DFT results

Crystal & Space group & System & Method & Remark & Result \\
\hline
KNaNdNbO5 & P4/nmm & - & hybrid DFT (HSE06) & 4f levels left out & computed E_gap 4.87 eV \\
V5Se4S4 & C2/m & - & DFT (r2SCAN) & - & opposite-spin valence band edge below the VBM 0.24 eV; fully spin-polarised energy range at the bottom of the conduction band 0.19 eV \\
LaCd2SnGe & I4mm & on the lattice of LaAg2SnGe & AM05 & - & mean density of states in a window of roughly ±0.2 eV centred on EF 0.399 states/eV per atom \\
alpha-TiAu & - & uniaxial [001] strain of +1.6% & DFT (r2SCAN) & - & computed E_gap 0.00 eV \\